Calculated properties

With PBEsol, we obtain for tetragonal Ga3 Hg1 Ir4 in P4/mmm a unit cell volume (Z = 1) of 117.0 Å³.